DFT results

Calculations on a La-on-Mg antisite defect in rhombohedral Bi3Mg3La [R-3, no. 148] with r²SCAN+rVV10 with HSE06 band edges yield a transition level above valence band (+1/0) of 0.70 eV and a transition level below conduction band (+1/0) of 0.34 eV.